Computed values

At the the study of a defect (r²SCAN, along one configuration coordinate) level, the point defect Ca_Y in yttrium scandium iridium oxide Y2ScIrO6 [P21/c] shows a room-temperature width of the acceptor's emission band of 0.56 eV and a defect's Huang-Rhys factor of 8.7.